Calculated properties

Zr3C2 (space group C2/m, monoclinic) was studied in DFT-r2SCAN, where its lightness in the CIE L*a*b* color space equals 72, its CIE 1976 a* coordinate equals -2, its b* (CIELAB color) equals 7 and its C* equals 7. Within DFT-r2SCAN, HfRbCsO3 (space group Cmcm, orthorhombic) is found to have an average volume per atom of 21.4 Å3/atom.